{"formula": "La3In/CdSe (000-1) metal-semiconductor junction", "xc": "r2SCAN", "interfacial energy [J m-2]": -2.99}
{"formula": "Ni-Rh-Ir compound Ni6RhIr", "sg": "P-6m2", "xc": "r2SCAN", "average QTAIM atomic volume of Ni [Å³]": 10.3, "average QTAIM atomic volume of Rh [Å³]": 14.4, "average QTAIM atomic volume of Ir [Å³]": 16.3}
{"formula": "Sc2Si2O7 (111) (thortveitite type) covered by Ru (0001)", "xc": "r2SCAN+rVV10", "remark": "this method failed a lab check: a work of adhesion's change between two substrates", "work of separation W_sep [J m-2]": 1.03, "effective work of adhesion min(W_sep, 2γ_metal) [J m-2]": 1.03, "wetting angle [°]": 133}
{"formula": "Y-Co-Bi compound Y5CoBi2", "sg": "Pnma", "xc": "r2SCAN+rVV10", "E_f [eV/atom]": -0.6}
{"formula": "bismuth nickel ruthenium oxide (Bi2NiRuO8)", "sg": "Cmmm", "case": "99Ru Mössbauer parameters", "xc": "r2SCAN", "Ru Mössbauer shift δ (w.r.t. Ru metal) [mm/s]": -0.15, "quadrupolar coupling constant at the Ru nucleus [mm/s]": 0.78, "EFG V_zz (Ru) [×10²¹ V/m²]": 10.1, "Ru-site field-gradient asymmetry parameter": 0.55}
{"formula": "Al5Sb3Te3", "sg": "Cm", "xc": "r2SCAN+rVV10", "E_f [eV/atom]": -0.4}
{"formula": "Y3ThSbO5", "sg": "Imm2", "xc": "r2SCAN", "density ρ [g/cm³]": 6.57, "signed distance to the hull of all other phases (positive above) [meV atom⁻¹]": 154, "energy of cohesion [eV/atom]": 6.83}
{"formula": "BiMoO4", "sg": "Pna21", "xc": "r2SCAN+U", "density ρ [g/cm³]": 7.41, "signed distance to the hull of all other phases (positive above) [meV atom⁻¹]": 39}
{"formula": "KSmS2 (10-14)/HfS3 (001) heterojunction", "xc": "r2SCAN+rVV10 with HSE06 band edges", "remark": "4f levels left out", "ΔE_v (film relative to the substrate) [eV]": 1.06, "ΔE_c (film relative to the substrate) [eV]": 2.21}
{"formula": "barium niobium oxide (BaNb2O4)", "sg": "Cmm2", "xc": "r2SCANh", "E_f [eV/atom]": -2.9}
{"formula": "Al2S3 (aluminum sulfide)", "sg": "I4_1md", "xc": "r2SCAN", "harmonic average of the effective mass of holes over crystal directions [mₑ]": 0.867, "Hill shear modulus [GPa]": 22.26, "Hill-averaged Young's modulus [GPa]": 55.03, "elastic modulus C11 [GPa]": 88.14, "elastic modulus C12 [GPa]": 12.17}
{"formula": "indium aluminum antimonide (InAlSb2)", "sg": "R3m", "xc": "r2SCAN + spin-orbit coupling", "remark": "The undoped crystal's own electrons and holes change the coefficient by 10 μV/K or more up to 10¹⁸ per cm³ at 900 K, and the second set's often at heavier doping and lower temperature too. Those values hang on the gap, and on giving electrons and holes the same relaxation time. r2SCAN usually makes a gap too narrow. HSE06 gives these bands a gap of 0.91 eV", "S_undoped(600 K) [μV/K]": -253, "S_undoped(900 K) [μV/K]": -201}
{"formula": "Hg2GeSe4", "sg": "I-4", "xc": "r2SCAN+rVV10", "band-gap shift per unit pressure [meV/GPa]": 4.2, "calculated change in band gap per unit volumetric strain [eV]": -0.16, "calculated hydrostatic deformation potential of the lowest direct gap (dE/d ln V) [eV]": -0.16, "B [GPa]": 38.1}
{"formula": "Ga4PN2Sb", "sg": "P-4m2", "xc": "LDA", "wavenumber of the lowest-lying optical phonon at the Brillouin zone centre (negative if imaginary) [cm-1]": 45.46}
{"formula": "La2YScO", "sg": "P4/mmm", "xc": "r2SCAN+rVV10", "E_f [eV/atom]": -1.3}
{"formula": "Cs2K12Se7", "sg": "P-6", "xc": "r2SCAN+rVV10", "E_f [eV/atom]": -1.3}